DFT results

trigonal HfTlCsF6 [P312]; vdW-DF3-opt2; theoretical minimum direct band gap 5.121 eV
monoclinic Cd2MgSe3 [C2/m], (100) slab, 11.8 Å film; r²SCAN; theoretical minimum direct band gap 1.067 eV